{"formula": "ScMg3", "sg": "Pm-3m, No. 221", "xc": "r2SCAN", "absorption cross section per unit volume of a small sphere in water from 400 to 700 nm [μm²/μm³]": 19, "absorption cross section per unit volume of a small sphere in water from 700 to 1350 nm [μm²/μm³]": 5.6}
{"formula": "Pd3Au3Ag3In5Sn", "sg": "R3, No. 146", "xc": "r2SCAN", "volumetric mass density [g cm⁻³]": 10.66, "⟨dNN⟩ [Å]": 2.733, "mean nearest-neighbour (NN) distance of tin for a coordination number of 6 [Å]": 2.901, "mean nearest-neighbour (NN) distance of indium for a coordination number of 6 [Å]": 2.798}